DFT results

PBEsol+DMFT gives a (100) film of Co3Ga (about 7 Å thick, with In for the outermost Ga) a Sommerfeld constant of 66.08 mJ/(mol K²).

PBEsol+DMFT predicts that Ir₂Co₇Ni (P3m1) (20 GPa) has a Sommerfeld constant of 116.2 mJ/(mol K²).

PBEsol+DMFT gives the (110) face of NiAu (P4/nmm) (slab thickness = 8.0 Å) a Sommerfeld constant of 41.62 mJ/(mol K²).

PBEsol+DMFT gives the (110) face of CoCuAl₂ (Fm3̄m) (slab thickness = 6.1 Å) a Sommerfeld constant of 6.788 mJ/(mol K²).

PBEsol+DMFT gives Zr6FeGa5 (Immm) a Sommerfeld constant of 53.87 mJ/(mol K²).

PBEsol+DMFT gives Ti₂CN (I4₁/amd) a Sommerfeld constant of 3.184 mJ/(mol K²).

PBEsol+DMFT predicts that alpha-Sr₂CrO₄ has a Sommerfeld constant of 49.553 mJ/(mol K²).

PBEsol+DMFT gives MoRu₄Co (P6̄m2) a Sommerfeld constant of 27.402 mJ/(mol K²).

PBEsol+DMFT predicts that perovskite Ti₃AlN has a Sommerfeld constant of 11.960 mJ/(mol K²).

PBEsol+DMFT gives V2S3Se (P3m1) (on the lattice of Cr2S3Se) a Sommerfeld constant of 23.100 mJ/(mol K²).

PBEsol+DMFT predicts that NiInAs (P4/nmm) has a Sommerfeld constant of 3.534 mJ/(mol K²).

PBEsol+DMFT gives Fe3CoAl2In2 (P4mm) (2 + 2 superlattice) a Sommerfeld constant of 128.88 mJ/(mol K²).

PBEsol+DMFT predicts that Mo2Co5Rh (Amm2) (+1% biaxial strain in the (010) plane) has a Sommerfeld constant of 35.472 mJ/(mol K²).

PBEsol+DMFT gives Co₂NiAg₃ (P3m1) a Sommerfeld constant of 74.46 mJ/(mol K²).

PBEsol+DMFT predicts that tetragonal chromium monoboride (CrB) has a Sommerfeld constant of 2.978 mJ/(mol K²).

PBEsol+DMFT predicts that Sr₂Ni₂GeSi (P4mm) has a Sommerfeld constant of 10.716 mJ/(mol K²).

PBEsol+DMFT predicts that Ti2WMoC4 (P2/m) has a Sommerfeld constant of 6.040 mJ/(mol K²).

PBEsol+DMFT gives the (110) face of TiNbO₄ (I4₁md) (slab thickness = 7.1 Å) a Sommerfeld constant of 3.420 mJ/(mol K²).

PBEsol+DMFT gives CoTe₅ (P2/m) a Sommerfeld constant of 10.386 mJ/(mol K²).

PBEsol+DMFT gives Sc₂TiInN (P4/mmm) a Sommerfeld constant of 11.445 mJ/(mol K²).

PBEsol+DMFT gives CaCu₃O₄ (Cmmm) (-0.5% axial strain in the [010] direction) a Sommerfeld constant of 25.104 mJ/(mol K²).

PBEsol+DMFT gives Ag₂PdSn (P4/mmm) a Sommerfeld constant of 3.320 mJ/(mol K²).

PBEsol+DMFT gives WTa₃Co₇Cu (P3m1) a Sommerfeld constant of 71.69 mJ/(mol K²).

PBEsol+DMFT predicts that Ti₂VSi₂Ge (Cmmm) has a Sommerfeld constant of 9.570 mJ/(mol K²).

PBEsol+DMFT gives V₂GaSi (P6₃/mmc) a Sommerfeld constant of 12.704 mJ/(mol K²).

PBEsol+DMFT gives HfPdSi (P6̄2m) a Sommerfeld constant of 2.292 mJ/(mol K²).

PBEsol+DMFT gives Hf₂VS₂Se₄ (P3̄m1) (-0.8% axial strain in the [0001] direction) a Sommerfeld constant of 30.213 mJ/(mol K²).

PBEsol+DMFT gives V₃CoN₂ (P6₃/mmc) (lattice fixed to that of V₃ZnN₂) a Sommerfeld constant of 26.064 mJ/(mol K²).

PBEsol+DMFT gives vanadium digermanide (VGe2) (P6₂22) a Sommerfeld constant of 8.052 mJ/(mol K²).

PBEsol+DMFT predicts that Ni3Pt4Cu (P4/mmm) has a Sommerfeld constant of 52.384 mJ/(mol K²).

PBEsol+DMFT predicts that the (111) face of Ni₂As (Fm3̄m) (slab thickness = 9.3 Å) has a Sommerfeld constant of 7.317 mJ/(mol K²).

PBEsol+DMFT gives TiNiCuAl (P3̄m1) a Sommerfeld constant of 6.324 mJ/(mol K²).